First-principles data

AgIn3P2Se2 (P-4m2); r2SCAN+SOC (remark: The undoped crystal's own electrons and holes change the coefficient by 10 μV/K or more up to 10¹⁸ per cm³ at 600 K and up to 10¹⁹ at 900 K, and the second set's often at heavier doping and lower temperature too. Those values, of which some even have their sign reversed, hang on the gap, and on giving electrons and holes the same relaxation time. r2SCAN usually makes a gap too narrow. HSE06 gives these bands a gap of 0.92 eV); undoped Seebeck coefficient (a, 300 K) -571 μV/K; undoped Seebeck coefficient (a, 600 K) -265 μV/K; undoped Seebeck coefficient (a, 900 K) -165 μV/K; undoped Seebeck coefficient (c, 300 K) -642 μV/K; undoped Seebeck coefficient (c, 600 K) -345 μV/K; undoped Seebeck coefficient (c, 900 K) -248 μV/K
Cu3(TeO3)Cl3 (P-1); r2SCAN+U; mean Bader basin volume (Cu) 12.0 Å³; mean Bader basin volume (O) 13.1 Å³; mean Bader basin volume (Te) 18.9 Å³; mean Bader basin volume (Cl) 26.9 Å³
Fr2NbOF5 (I4mm); DFT (r2SCAN); energy above hull 0.0 meV/atom; density 5.22 g/cm³; formation energy with spin-orbit coupling -3.220 eV/atom
Na2LuMoO4(PO4) (Ibca), Mo on Lu's site; r2SCAN with HSE06 band edges; emission width at 300 K (electron capture at charge +2) 0.79 eV